{"compound": "Mg5In2Sn", "space_group": "No. 139", "method": "r²SCAN", "mean Bader atomic volume of magnesium [Å³]": 9.6, "mean Bader atomic volume of indium [Å³]": 37.1, "mean Bader atomic volume of tin [Å³]": 57.8}
{"compound": "Bi6CdS8I4", "space_group": "No. 2", "method": "r2SCAN+rVV10", "mean Bader atomic volume of bismuth [Å³]": 24.1, "mean Bader atomic volume of cadmium [Å³]": 17.4, "mean Bader atomic volume of sulfur [Å³]": 29.0, "mean Bader atomic volume of iodine [Å³]": 46.4}
{"compound": "Fe3B", "space_group": "Cmcm", "method": "r²SCAN", "mean Bader atomic volume of iron [Å³]": 10.4, "mean Bader atomic volume of boron [Å³]": 8.6}
{"compound": "CdUO2(TeO3)2", "space_group": "No. 12", "method": "r2SCAN+rVV10", "mean Bader atomic volume of cadmium [Å³]": 14.9, "mean Bader atomic volume of uranium [Å³]": 14.8, "mean Bader atomic volume of tellurium [Å³]": 18.4, "mean Bader atomic volume of oxygen [Å³]": 14.7}
{"compound": "EuNiH3", "space_group": "No. 221", "method": "r²SCAN", "mean Bader atomic volume of europium [Å³]": 17.3, "mean Bader atomic volume of nickel [Å³]": 12.5, "mean Bader atomic volume of hydrogen [Å³]": 5.7}
{"compound": "LaYSbO2", "space_group": "I4mm", "method": "r²SCAN", "mean Bader atomic volume of lanthanum [Å³]": 20.4, "mean Bader atomic volume of yttrium [Å³]": 14.6, "mean Bader atomic volume of antimony [Å³]": 44.6, "mean Bader atomic volume of oxygen [Å³]": 13.5}
{"compound": "Zr4GaAsN2", "space_group": "P-6m2", "method": "r²SCAN", "mean Bader atomic volume of zirconium [Å³]": 13.7, "mean Bader atomic volume of gallium [Å³]": 24.8, "mean Bader atomic volume of arsenic [Å³]": 22.6, "mean Bader atomic volume of nitrogen [Å³]": 13.0}
{"compound": "Rb6Si10O23", "space_group": "No. 189", "method": "r²SCAN", "mean Bader atomic volume of rubidium [Å³]": 28.5, "mean Bader atomic volume of silicon [Å³]": 2.8, "mean Bader atomic volume of oxygen [Å³]": 19.0}
{"compound": "FrCeS2", "space_group": "No. 166", "method": "r2SCAN+rVV10", "mean Bader atomic volume of francium [Å³]": 40.7, "mean Bader atomic volume of cerium [Å³]": 20.9, "mean Bader atomic volume of sulfur [Å³]": 33.8}
{"compound": "MnNi4Pt", "space_group": "No. 216", "method": "r²SCAN", "mean Bader atomic volume of manganese [Å³]": 10.6, "mean Bader atomic volume of nickel [Å³]": 10.7, "mean Bader atomic volume of platinum [Å³]": 18.4}
{"compound": "RbAcAu2Sb2", "space_group": "No. 164", "method": "r2SCAN+rVV10", "mean Bader atomic volume of rubidium [Å³]": 29.1, "mean Bader atomic volume of actinium [Å³]": 25.4, "mean Bader atomic volume of gold [Å³]": 30.5, "mean Bader atomic volume of antimony [Å³]": 35.2}
{"compound": "Ca2NiGe", "space_group": "No. 160", "method": "r2SCAN+rVV10", "mean Bader atomic volume of calcium [Å³]": 26.4, "mean Bader atomic volume of nickel [Å³]": 23.9, "mean Bader atomic volume of germanium [Å³]": 30.8}
{"compound": "ScMgAu2Al2", "space_group": "No. 164", "method": "r²SCAN", "mean Bader atomic volume of scandium [Å³]": 11.2, "mean Bader atomic volume of magnesium [Å³]": 6.0, "mean Bader atomic volume of gold [Å³]": 34.3, "mean Bader atomic volume of aluminum [Å³]": 10.5}
{"compound": "PbAl2Cl8", "space_group": "C2/c", "method": "r2SCAN+rVV10", "mean Bader atomic volume of lead [Å³]": 24.5, "mean Bader atomic volume of aluminum [Å³]": 4.5, "mean Bader atomic volume of chlorine [Å³]": 33.3}
{"compound": "MoPd4Pt4", "space_group": "I4/mmm", "method": "r²SCAN", "mean Bader atomic volume of molybdenum [Å³]": 12.4, "mean Bader atomic volume of palladium [Å³]": 14.1, "mean Bader atomic volume of platinum [Å³]": 16.5}
{"compound": "Cs3SrIn3I8", "space_group": "No. 166", "method": "r2SCAN+rVV10", "mean Bader atomic volume of cesium [Å³]": 41.1, "mean Bader atomic volume of strontium [Å³]": 20.7, "mean Bader atomic volume of indium [Å³]": 33.5, "mean Bader atomic volume of iodine [Å³]": 56.4}
{"compound": "NaSnP", "space_group": "P63mc", "method": "r2SCAN+rVV10", "mean Bader atomic volume of sodium [Å³]": 10.4, "mean Bader atomic volume of tin [Å³]": 33.1, "mean Bader atomic volume of phosphorus [Å³]": 32.0}
{"compound": "Zr2V3Ni", "space_group": "No. 194", "method": "r²SCAN", "mean Bader atomic volume of zirconium [Å³]": 15.4, "mean Bader atomic volume of vanadium [Å³]": 15.3, "mean Bader atomic volume of nickel [Å³]": 18.7}
{"compound": "Pd5PtAs", "space_group": "P4/mmm", "method": "r²SCAN", "mean Bader atomic volume of palladium [Å³]": 15.6, "mean Bader atomic volume of platinum [Å³]": 17.7, "mean Bader atomic volume of arsenic [Å³]": 13.6}
{"compound": "LiVHP3O10", "space_group": "No. 13", "method": "r2SCAN+U", "mean Bader atomic volume of lithium [Å³]": 4.0, "mean Bader atomic volume of vanadium [Å³]": 7.9, "mean Bader atomic volume of hydrogen [Å³]": 1.2, "mean Bader atomic volume of phosphorus [Å³]": 2.8, "mean Bader atomic volume of oxygen [Å³]": 17.1}
{"compound": "SrLa2TiN4", "space_group": "No. 63", "method": "r²SCAN", "mean Bader atomic volume of strontium [Å³]": 19.8, "mean Bader atomic volume of lanthanum [Å³]": 19.7, "mean Bader atomic volume of titanium [Å³]": 8.9, "mean Bader atomic volume of nitrogen [Å³]": 18.4}
{"compound": "NiAsSe", "space_group": "No. 14", "method": "r²SCAN", "mean Bader atomic volume of nickel [Å³]": 11.5, "mean Bader atomic volume of arsenic [Å³]": 18.8, "mean Bader atomic volume of selenium [Å³]": 21.2}
{"compound": "ScTi5Rh6", "space_group": "Cmmm", "method": "r²SCAN", "mean Bader atomic volume of scandium [Å³]": 10.1, "mean Bader atomic volume of titanium [Å³]": 9.8, "mean Bader atomic volume of rhodium [Å³]": 20.5}
{"compound": "CaYCuS3", "space_group": "No. 62", "method": "r²SCAN", "mean Bader atomic volume of calcium [Å³]": 13.7, "mean Bader atomic volume of yttrium [Å³]": 14.0, "mean Bader atomic volume of copper [Å³]": 13.1, "mean Bader atomic volume of sulfur [Å³]": 27.7}